First-principles data

compound, symmetry, theory, energy above the convex hull [meV atom⁻¹], cohesive energy [eV per atom], total DOS at the Fermi energy [per eV per atom], band-structure Sommerfeld coefficient γ_band [mJ/(mol K²)], theoretical density [g/cm³], formation energy per atom including spin-orbit coupling [eV per atom]
Rh2PtZn8, #71, r2SCAN, 62, 2.94, 0.29, 7.6, 9.84, -0.354
V6WFe, Amm2, r2SCAN, 31, 5.12, 0.88, 16.56, 8.53, -0.032